According to r²SCAN, La$_{3}$Ag$_{3}$Ga$_{2}$ [Cmcm] has a heat of formation of -0.44 eV per atom.

At the r2SCAN+rVV10 level, hexagonal delafossite YCuO$_{2}$ shows a heat of formation of -2.61 eV per atom.

According to r²SCAN, BaMgSe2 [Cmcm] has a heat of formation of -1.91 eV per atom.

At the r2SCAN+rVV10 level, DyS2 [P21/c] shows a heat of formation of -2.06 eV per atom.

According to r²SCAN, Hf$_{2}$W$_{7}$Bi [P4/mmm] has a heat of formation of 0.03 eV per atom.

According to RPA, CeRh3 [Pm-3m] (on the r2SCAN structure) has a heat of formation of -0.63 eV per atom.

According to r²SCAN, Zr$_{3}$NbBi [C2/m] has a heat of formation of -0.16 eV per atom.

At the LAK level, Ge$_{2}$SbTe$_{2}$Se [Pm] (remark: doubtful: it includes the strain energy of another functional's geometry) shows a heat of formation of 0.06 eV per atom.

According to r²SCAN, Mg4W3TeO16 [P2] has a heat of formation of -2.44 eV per atom.

At the PBEsol+D3 level, SbAlBr$_{6}$ [C2/m] (remark: doubtful: it includes the strain energy of another functional's geometry) shows a heat of formation of -1.07 eV per atom.

At the optB88-vdW level, BaRh$_{2}$Sn [R-3m] shows a heat of formation of -0.47 eV per atom.

At the HSE level, SrB$_{2}$SiO$_{6}$ [R-3] shows a heat of formation of -2.78 eV per atom.